Gd2O2IBr (P4mm, #99); r2SCAN+rVV10; conventional cell volume (6 atoms): 133.7 Å³; volume per atom: 22.28 Å³
AlAsO4 (I-4, #82); vdW-DF-C09; unit cell volume: 178.2 Å³; number of atoms in the cell: 12
Y2Rh4ZnGe3 (P-4m2, #115); DFT-r2SCAN; unit cell volume (10 atoms): 174.4 Å³
CdAlSbSe (R3m, #160); DFT-r2SCAN; volume of the conventional unit cell (hexagonal axes, 12 atoms): 348.1 Å³
CoAu3C6N6 (P-31m, #162); DFT-PBEsol (remark: doubtful: two programs disagree under PBEsol); conventional cell volume: 277.5 Å³; number of formula units Z: 1; volume per atom: 17.34 Å³
Fe3Pt2Ni2 (P-1, #2); MACE-MPA-0 (machine-learned potential); unit cell volume: 90.96 Å³; number of formula units Z: 1
B3P2N (Cmcm); r2SCAN+rVV10; unit cell volume: 324.4 Å³; number of formula units Z: 4; volume per atom: 13.52 Å³
Ag4OI2 (I4/mmm, #139); SevenNet-l3i5 (machine-learned potential); volume of the unit cell: 321.6 Å³; number of atoms in the cell: 14
Sn3HfF10 (Pmmm, #47); SevenNet-0 (machine-learned potential); unit cell volume: 194.3 Å³; number of formula units Z: 1
Sc2GeO4 (Fd-3m, #227); DFT-r2SCAN; cell volume (Z = 8): 737.5 Å³; volume per atom: 13.17 Å³
CaAgTeI (R-3m, #166); PET-MAD-S 1.6+D3(BJ) (machine-learned potential); volume of the unit cell (hexagonal axes): 766.8 Å³; number of formula units Z: 6
wurtzite MnO (P6_3mc, #186); r2SCAN+U+rVV10; cell volume: 52.60 Å³; number of formula units Z: 2; volume per atom: 13.15 Å³